## monoclinic cesium protactinium plutonium telluride (Cs$_{3}$PaPu$_{2}$Te$_{6}$) in C2/m, No. 12
r²SCAN+rVV10 results
μ_0M_s: 0.28 T
spin polarization P at the Fermi energy: 100 %

## cubic silver manganese selenide (AgMn$_{2}$Se$_{4}$) in Fd$\bar{3}$m, No. 227
r2SCAN results
μ_0M_s: 0.52 T
spin polarization P at the Fermi energy: 100 %

## rhombohedral ytterbium scandium oxide (Yb$_{3}$ScO$_{6}$) in R$\bar{3}$, No. 148
r2SCAN results
μ_0M_s: 0.26 T

## tetragonal TiRh$_{2}$Au intermetallic in P4/mmm, No. 123
r2SCAN results
μ_0M_s: 0.091 T
spin polarization P at the Fermi energy: -20 %

## Fe3Rh12Ir in P4/mmm
r2SCAN results
μ_0M_s: 0.22 T
spin polarization P at the Fermi energy: 0.0 %

## orthorhombic Fe$_{5}$Ir intermetallic in Cmmm, No. 65
r2SCAN results
μ_0M_s: 2.30 T
spin polarization P at the Fermi energy: -44 %

## rhombohedral barium calcium iridium oxide (Ba$_{7}$CaIr$_{2}$O$_{12}$) in R32, No. 155
r2SCAN results
μ_0M_s: 0.063 T

## La3MnN5 in I4/mcm
r2SCAN results
μ_0M_s: 0.088 T
spin polarization P at the Fermi energy: 100 %

## cubic Nb$_{6}$MnGa intermetallic in Pm$\bar{3}$, No. 200
r2SCAN results
μ_0M_s: 0.039 T
spin polarization P at the Fermi energy: 1 %

## orthorhombic Ca$_{6}$Zn$_{2}$In intermetallic in Immm, No. 71
r2SCAN results
μ_0M_s: 0.003 T
spin polarization P at the Fermi energy: -1 %

## monoclinic barium indium phosphide (Ba$_{7}$In$_{2}$P) in C2/c, No. 15
r2SCAN results
μ_0M_s: 0.024 T
spin polarization P at the Fermi energy: -36 %

## cubic zinc chromium telluride (ZnCr$_{2}$Te$_{4}$) in Fd$\bar{3}$m, No. 227
r²SCAN+rVV10 results
μ_0M_s: 0.38 T
spin polarization P at the Fermi energy: 63 %

## orthorhombic CrCo$_{5}$Ir$_{6}$ intermetallic in Immm, No. 71
r2SCAN results
μ_0M_s: 0.81 T
spin polarization P at the Fermi energy: -26 %

## rhombohedral silver americium sulfide (Ag$_{3}$AmS$_{3}$) in R$\bar{3}$, No. 148
r2SCAN results
μ_0M_s: 0.45 T
spin polarization P at the Fermi energy: 100 %

## tetragonal Sc$_{2}$MnAg intermetallic in P4/mmm, No. 123
r2SCAN results
μ_0M_s: 0.49 T
spin polarization P at the Fermi energy: -24 %

## orthorhombic La$_{5}$MgZn$_{6}$ intermetallic in Immm, No. 71
r2SCAN results
μ_0M_s: 0.024 T
spin polarization P at the Fermi energy: 4 %

## tetragonal BaSrLa$_{2}$ intermetallic in P4mm, No. 99
r2SCAN results
μ_0M_s: 0.006 T
spin polarization P at the Fermi energy: 17 %

## Co4Ni15Cu in P4/mmm
r2SCAN results
μ_0M_s: 1.00 T
spin polarization P at the Fermi energy: -70 %

## monoclinic vanadium nickel palladium arsenide (V$_{3}$Ni$_{2}$Pd$_{2}$As$_{4}$) in Pm, No. 6
r2SCAN results
μ_0M_s: 0.11 T
spin polarization P at the Fermi energy: 3 %

## triclinic gadolinium copper oxide (Gd$_{3}$CuO$_{6}$) in P$\bar{1}$, No. 2
r²SCAN+U results
μ_0M_s: 0.00 T
energetic preference for ferromagnetism over the lowest-lying alternative ordering: -3 meV per magnetic atom

## tetragonal CoPuBC in P4/nmm, No. 129
r2SCAN results
μ_0M_s: 1.01 T
spin polarization P at the Fermi energy: 68 %

## trigonal potassium lithium scandium fluoride (K$_{3}$Li$_{2}$ScF$_{9}$) in P$\bar{3}$m1, No. 164
r2SCAN results
μ_0M_s: 0.059 T
spin polarization P at the Fermi energy: -100 %

## K2LiNiBr6 in R-3m
r²SCAN+U+rVV10 results
μ_0M_s: 0.004 T
spin polarization P at the Fermi energy: 2 %

## monoclinic strontium indium neptunium chloride (SrIn$_{2}$NpCl$_{8}$) in P2/m, No. 10
r²SCAN+rVV10 results
μ_0M_s: 0.11 T
spin polarization P at the Fermi energy: 56 %

## Ni8Te in I4/mmm
r2SCAN results
μ_0M_s: 0.45 T
spin polarization P at the Fermi energy: -60 %

## rhombohedral rubidium cerium yttrium telluride (Rb$_{4}$CeY$_{3}$Te$_{8}$) in R$\bar{3}$m, No. 166
r²SCAN+rVV10 results
μ_0M_s: 0.019 T

## hexagonal yttrium iron cobalt boride (YFeCo$_{3}$B) in P6/mmm, No. 191
r2SCAN results
μ_0M_s: 0.00 T
magnitude of the spin polarization at the Fermi level: 0.00 %
energetic preference for ferromagnetism over the lowest-lying alternative ordering: -8 meV per magnetic atom
observed: saturation moment per atom 0.717 μB

## tetragonal RhPt$_{6}$Ag intermetallic in P4/mmm, No. 123
r2SCAN results
μ_0M_s: 0.28 T
spin polarization P at the Fermi energy: -4 %

## Mn2Pt9Al in P4/mmm
r2SCAN results
μ_0M_s: 0.59 T
spin polarization P at the Fermi energy: 16 %

## ZnNiCr4Se8 in F-43m
r2SCAN results
μ_0M_s: 0.41 T
spin polarization P at the Fermi energy: 99 %

## cubic neptunium selenide (Np$_{3}$Se$_{4}$) in I$\bar{4}$3d, No. 220
r2SCAN results
μ_0M_s: 0.86 T
spin polarization P at the Fermi energy: 100 %

## eta-Mn$_{3}$Mo$_{3}$C
r2SCAN results
μ_0M_s: 0.37 T
spin polarization P at the Fermi energy: 14 %